Computed values

Y8P3NS4 (R-3m) by DFT (r2SCAN) -> ε1 at 633 nm 0.38, imaginary part of the dielectric function at 633 nm 1.6
CuAg3Na3F8 (C2/m) by r2SCAN shifted to the HSE06 gap -> RI (long-wavelength limit) 1.54, optical permittivity ε_opt 2.38, refractive index n (λ = 589 nm) 1.56, optical birefringence (λ → ∞) 0.016, birefringence at 589 nm 0.018, Abbe no. 46